We ran r2SCAN meta-GGA on CsB3Se5 (P21/c) (gap: HSE06, wavelength: 589, thickness: 500) and found that its calculated Kane energy parameter of the lowest vertical band-to-band transition is 0.02 eV.